First-principles data

[MACE-MPA-0+D3(BJ) (machine-learned potential)] orthorhombic CaAg2GeS4 (I222), (100) surface plane, film 13.5 angstroms in thickness: surface energy = 0.41 J/m2
[r2SCAN] orthorhombic Ni3RhSi4 (Pmn2_1), (101) surface plane, spin-restricted: surface energy = 1.96 J/m2
[r2SCAN] rhombohedral Sn2Te5 (R-3m), (0001) surface plane: surface energy = 0.05 J/m2
[r2SCAN] tetragonal YNiBC (P4/nmm), (100) surface plane, YNiBC termination above YNiBC: surface energy = 2.29 J/m2